Computed values

Pb2SnNb3O9 (space group P-3m1, #164) by PET-OMAD-S (machine-learned potential) → unit cell volume 197.7 Å³, number of formula units Z 1
NbAs (space group P63/mmc) by GGA-PBEsol → unit cell volume 138.5 Å³, number of atoms in the cell 8
Hf3ZrO8 (space group Amm2, #38) by TM → unit cell volume 265.3 Å³, number of formula units Z 2
TaSiC2 (space group P63mc, #186) by GGA-PBEsol → unit cell volume (8 atoms) 97.37 Å³
α-SrSiO3 (space group C2/c, #15) by vdW-DF3-opt2 → unit cell volume (60 atoms) 892.2 Å³
Ca46Sc3Al17 (space group P1) by r²SCAN → unit cell volume 2104 Å³, number of atoms in the cell 66
PuPt4Ge12 (space group Im-3) by r²SCAN → unit cell volume 644.0 Å³, number of formula units Z 2
MnPt3O8 (space group C2/m, #12) by GGA-PBE → unit cell volume (Z = 2) 256.5 Å³, volume per atom 10.69 Å³